Simulation summary

formula, space group, system, method, remark, result
Li2CN2, I4/mmm, interstitial Cu, r²SCAN with HSE06 band edges, -, number of unpaired spins in charge state +2 1; number of unpaired spins in charge state +1 0.00; number of unpaired spins in charge state 0 1; number of unpaired spins in charge state -1 0.00
beta-PbO, -, Tl on the Pb site, r²SCAN+rVV10 with HSE06 band edges, -, number of unpaired spins in charge state +1 0.00; number of unpaired spins in charge state 0 1; number of unpaired spins in charge state -1 0.00
orthorhombic GaLaO3, #62, Mg on the Ga site, r²SCAN with HSE06 band edges, -, number of unpaired spins in charge state +1 0.00; number of unpaired spins in charge state 0 1; number of unpaired spins in charge state -1 0.00
AgKO, #139, Cd on the Ag site, r²SCAN with HSE06 band edges, -, number of unpaired spins in charge state +1 0.00; number of unpaired spins in charge state 0 1; number of unpaired spins in charge state -1 0.00
scheelite-type TcKO4, #88, Mo on the Tc site, r²SCAN with HSE06 band edges, further charges may be stable, number of unpaired spins in charge state +1 0.00; number of unpaired spins in charge state 0 1; number of unpaired spins in charge state -1 0.00
Zn5Se4S, R3m, "V on Zn's site, site 3a at 0 0 0.2", r²SCAN with HSE06 band edges, -, number of unpaired spins in charge state +1 2; number of unpaired spins in charge state 0 3
ScBiO4, #65, Bi self-interstitial, r²SCAN with HSE06 band edges, -, number of unpaired spins in charge state +5 0.00; number of unpaired spins in charge state +4 1; number of unpaired spins in charge state +3 0.00
Cd4TeSe3, #160, "Co on the Cd site, 3a position with (x, y, z) = (0, 0, 0)", r²SCAN+rVV10 with HSE06 band edges, -, number of unpaired spins in charge state 0 3